Calculated properties

rhombohedral Hf5In2C3 in R-3m by r2SCAN meta-GGA (remark: metallic, and in good metals electrons carry most of the heat) -> bulk modulus divided by modulus of rigidity 1.36, P-wave velocity VP 5.08 km/s, shear sound velocity 3.10 km/s, average sound velocity 3.42 km/s, characteristic Debye temperature Θ 400 K, theoretical minimum κL 0.97 W/m-K
C4H8ErNO8 in P21 by r2SCAN+rVV10 -> bulk modulus divided by modulus of rigidity 2.07, P-wave velocity VP 4.70 km/s, shear sound velocity 2.55 km/s, average sound velocity 2.84 km/s, characteristic Debye temperature Θ 402 K, theoretical minimum κL 1.2 W/m-K
tetragonal K3Ni2F7 in I4/mmm by r2SCAN+U -> bulk modulus divided by modulus of rigidity 2.01, P-wave velocity VP 5.44 km/s, shear sound velocity 2.98 km/s, average sound velocity 3.32 km/s, characteristic Debye temperature Θ 409 K, theoretical minimum κL 1.1 W/m-K
1T-SnSeS by r2SCAN+rVV10 -> bulk modulus divided by modulus of rigidity 1.62, P-wave velocity VP 3.48 km/s, shear sound velocity 2.02 km/s, average sound velocity 2.25 km/s, characteristic Debye temperature Θ 230 K, theoretical minimum κL 0.49 W/m-K
tetragonal PdCu4Al5 in P4/mmm by r2SCAN meta-GGA (remark: metallic, and in good metals electrons carry most of the heat) -> bulk modulus divided by modulus of rigidity 2.88, P-wave velocity VP 5.71 km/s, shear sound velocity 2.78 km/s, average sound velocity 3.13 km/s, characteristic Debye temperature Θ 394 K, theoretical minimum κL 1.1 W/m-K
rhombohedral V3Ru4Ge in R-3m by r2SCAN meta-GGA (remark: metallic, and in good metals electrons carry most of the heat) -> bulk modulus divided by modulus of rigidity 2.27, P-wave velocity VP 6.38 km/s, shear sound velocity 3.36 km/s, average sound velocity 3.76 km/s, characteristic Debye temperature Θ 471 K, theoretical minimum κL 1.3 W/m-K
triclinic CaTiS3 in P1 by r2SCAN meta-GGA -> bulk modulus divided by modulus of rigidity 1.97, P-wave velocity VP 4.81 km/s, shear sound velocity 2.65 km/s, average sound velocity 2.95 km/s, characteristic Debye temperature Θ 307 K, theoretical minimum κL 0.69 W/m-K
InSbSe4 in P2/m by r2SCAN+rVV10 -> bulk modulus divided by modulus of rigidity 1.86, P-wave velocity VP 3.11 km/s, shear sound velocity 1.74 km/s, average sound velocity 1.94 km/s, characteristic Debye temperature Θ 195 K, theoretical minimum κL 0.42 W/m-K
monoclinic C24H28O11S2 in C2 by r2SCAN+rVV10 -> bulk modulus divided by modulus of rigidity 2.99, P-wave velocity VP 3.49 km/s, shear sound velocity 1.68 km/s, average sound velocity 1.88 km/s, characteristic Debye temperature Θ 264 K, theoretical minimum κL 0.84 W/m-K
monoclinic Ba3Au2Zn4 in C2/m by r2SCAN meta-GGA (remark: metallic, and in good metals electrons carry most of the heat) -> bulk modulus divided by modulus of rigidity 3.63, P-wave velocity VP 2.75 km/s, shear sound velocity 1.23 km/s, average sound velocity 1.39 km/s, characteristic Debye temperature Θ 136 K, theoretical minimum κL 0.31 W/m-K
triclinic C20H14CuN10O14S4 in P-1 by r2SCAN+rVV10 -> bulk modulus divided by modulus of rigidity 2.16, P-wave velocity VP 3.45 km/s, shear sound velocity 1.85 km/s, average sound velocity 2.06 km/s, characteristic Debye temperature Θ 274 K, theoretical minimum κL 0.79 W/m-K
tetragonal La2Ru3IrGe4 in P-4m2 by r2SCAN meta-GGA (remark: metallic, and in good metals electrons carry most of the heat) -> bulk modulus divided by modulus of rigidity 1.76, P-wave velocity VP 4.89 km/s, shear sound velocity 2.78 km/s, average sound velocity 3.09 km/s, characteristic Debye temperature Θ 346 K, theoretical minimum κL 0.82 W/m-K
tetragonal Nb2PdCu in P4/mmm by r2SCAN meta-GGA (remark: metallic, and in good metals electrons carry most of the heat) -> bulk modulus divided by modulus of rigidity 3.47, P-wave velocity VP 5.22 km/s, shear sound velocity 2.38 km/s, average sound velocity 2.69 km/s, characteristic Debye temperature Θ 321 K, theoretical minimum κL 0.90 W/m-K
monoclinic CsVHP3O10 in C2/c by r2SCAN+U -> bulk modulus divided by modulus of rigidity 1.60, P-wave velocity VP 5.62 km/s, shear sound velocity 3.28 km/s, average sound velocity 3.64 km/s, characteristic Debye temperature Θ 449 K, theoretical minimum κL 1.2 W/m-K
rhombohedral ZnIrF6 in R-3 by r2SCAN meta-GGA -> bulk modulus divided by modulus of rigidity 1.62, P-wave velocity VP 3.39 km/s, shear sound velocity 1.97 km/s, average sound velocity 2.19 km/s, characteristic Debye temperature Θ 281 K, theoretical minimum κL 0.76 W/m-K
triclinic Y11Nb3O24 in P1 by r2SCAN meta-GGA -> bulk modulus divided by modulus of rigidity 2.08, P-wave velocity VP 6.90 km/s, shear sound velocity 3.73 km/s, average sound velocity 4.17 km/s, characteristic Debye temperature Θ 522 K, theoretical minimum κL 1.4 W/m-K
tetragonal Nb5MoRu2 in I4/mmm by r2SCAN meta-GGA (remark: metallic, and in good metals electrons carry most of the heat) -> bulk modulus divided by modulus of rigidity 2.45, P-wave velocity VP 6.05 km/s, shear sound velocity 3.11 km/s, average sound velocity 3.48 km/s, characteristic Debye temperature Θ 407 K, theoretical minimum κL 1.1 W/m-K
tetragonal Y5AgTe4 in I4/m by r2SCAN+rVV10 (remark: metallic, and in good metals electrons carry most of the heat) -> bulk modulus divided by modulus of rigidity 1.90, P-wave velocity VP 4.19 km/s, shear sound velocity 2.33 km/s, average sound velocity 2.60 km/s, characteristic Debye temperature Θ 253 K, theoretical minimum κL 0.53 W/m-K
tetragonal Ba3CaZn2 in P4/mmm by r2SCAN meta-GGA (remark: metallic, and in good metals electrons carry most of the heat) -> bulk modulus divided by modulus of rigidity 1.47, P-wave velocity VP 2.85 km/s, shear sound velocity 1.70 km/s, average sound velocity 1.88 km/s, characteristic Debye temperature Θ 163 K, theoretical minimum κL 0.30 W/m-K
Ta4W3Rh in Pmmm by r2SCAN meta-GGA (remark: metallic, and in good metals electrons carry most of the heat) -> bulk modulus divided by modulus of rigidity 2.52, P-wave velocity VP 4.78 km/s, shear sound velocity 2.44 km/s, average sound velocity 2.73 km/s, characteristic Debye temperature Θ 319 K, theoretical minimum κL 0.83 W/m-K
hexagonal Hf2TaMn3 in P63/mmc by r2SCAN meta-GGA (remark: metallic, and in good metals electrons carry most of the heat) -> bulk modulus divided by modulus of rigidity 1.49, P-wave velocity VP 4.18 km/s, shear sound velocity 2.49 km/s, average sound velocity 2.75 km/s, characteristic Debye temperature Θ 321 K, theoretical minimum κL 0.78 W/m-K
orthorhombic Sc5MgIn6 in Immm by r2SCAN meta-GGA (remark: metallic, and in good metals electrons carry most of the heat) -> bulk modulus divided by modulus of rigidity 1.67, P-wave velocity VP 4.61 km/s, shear sound velocity 2.66 km/s, average sound velocity 2.95 km/s, characteristic Debye temperature Θ 313 K, theoretical minimum κL 0.70 W/m-K
PrMn2O5 in Pbam by r2SCAN+U -> bulk modulus divided by modulus of rigidity 2.07, P-wave velocity VP 6.87 km/s, shear sound velocity 3.73 km/s, average sound velocity 4.16 km/s, characteristic Debye temperature Θ 544 K, theoretical minimum κL 1.5 W/m-K
tetragonal CaZrMn4Si4 in P4/mmm by r2SCAN meta-GGA (remark: metallic, and in good metals electrons carry most of the heat) -> bulk modulus divided by modulus of rigidity 1.54, P-wave velocity VP 6.88 km/s, shear sound velocity 4.06 km/s, average sound velocity 4.50 km/s, characteristic Debye temperature Θ 540 K, theoretical minimum κL 1.4 W/m-K
triclinic Pd(AsF6)2 in P-1 by r2SCAN+rVV10 -> bulk modulus divided by modulus of rigidity 1.75, P-wave velocity VP 3.34 km/s, shear sound velocity 1.90 km/s, average sound velocity 2.12 km/s, characteristic Debye temperature Θ 273 K, theoretical minimum κL 0.75 W/m-K
monoclinic La3Pd3Al8 in C2/m by r2SCAN meta-GGA (remark: metallic, and in good metals electrons carry most of the heat) -> bulk modulus divided by modulus of rigidity 2.06, P-wave velocity VP 5.11 km/s, shear sound velocity 2.77 km/s, average sound velocity 3.09 km/s, characteristic Debye temperature Θ 340 K, theoretical minimum κL 0.81 W/m-K
orthorhombic Cr3Co3B4 in Amm2 by r2SCAN meta-GGA (remark: metallic, and in good metals electrons carry most of the heat) -> bulk modulus divided by modulus of rigidity 1.45, P-wave velocity VP 7.72 km/s, shear sound velocity 4.63 km/s, average sound velocity 5.12 km/s, characteristic Debye temperature Θ 740 K, theoretical minimum κL 2.2 W/m-K
monoclinic La2NiAgZn in P21/m by r2SCAN meta-GGA (remark: metallic, and in good metals electrons carry most of the heat) -> bulk modulus divided by modulus of rigidity 4.28, P-wave velocity VP 3.12 km/s, shear sound velocity 1.32 km/s, average sound velocity 1.49 km/s, characteristic Debye temperature Θ 155 K, theoretical minimum κL 0.39 W/m-K
Zr3Cu4P2 in P-62m by r2SCAN meta-GGA (remark: metallic, and in good metals electrons carry most of the heat) -> bulk modulus divided by modulus of rigidity 1.92, P-wave velocity VP 6.08 km/s, shear sound velocity 3.37 km/s, average sound velocity 3.75 km/s, characteristic Debye temperature Θ 454 K, theoretical minimum κL 1.2 W/m-K
PbO in Pmn21 by r2SCAN+rVV10 -> bulk modulus divided by modulus of rigidity 2.24, P-wave velocity VP 2.10 km/s, shear sound velocity 1.11 km/s, average sound velocity 1.24 km/s, characteristic Debye temperature Θ 139 K, theoretical minimum κL 0.34 W/m-K
PS2 in C2 by r2SCAN+rVV10 -> bulk modulus divided by modulus of rigidity 2.69, P-wave velocity VP 3.64 km/s, shear sound velocity 1.81 km/s, average sound velocity 2.04 km/s, characteristic Debye temperature Θ 213 K, theoretical minimum κL 0.50 W/m-K
orthorhombic Ti6AgBi in Amm2 by r2SCAN meta-GGA (remark: metallic, and in good metals electrons carry most of the heat) -> bulk modulus divided by modulus of rigidity 2.74, P-wave velocity VP 4.78 km/s, shear sound velocity 2.37 km/s, average sound velocity 2.66 km/s, characteristic Debye temperature Θ 302 K, theoretical minimum κL 0.77 W/m-K